When Pt10Au3Zn3 (P4/mmm) is calculated with r2SCAN meta-GGA, the net moment is 0.00 μB/formula unit. When CoFe3 (P4/mmm) is calculated with DFT (PBE), the net moment is 9.03 μB/formula unit. When Li2Rh2PdZn (P-6m2) is calculated with r2SCAN meta-GGA, the net moment is 0.00 μB/formula unit. When Sr3NiIrO6 (R-3c) is calculated with r2SCAN+U, the net moment is 1.00 μB/formula unit. We ran DFT-LDA on MnNi2Al3 (P4/mmm) and found that its net moment is 2.07 μB/formula unit. We ran r2SCAN meta-GGA on YCo2SiAs (Fmm2) (remark: another spin order may be lower) and found that its net moment is 1.43 μB/formula unit. We ran r2SCAN+rVV10 on Lu2ZrS5 (C2/c) and found that its net moment is 0.00 μB/formula unit. When Fe2Co3Ni3 (P-4m2) is calculated with revPBE (remark: another spin order may be lower), the net moment is 11.90 μB/formula unit.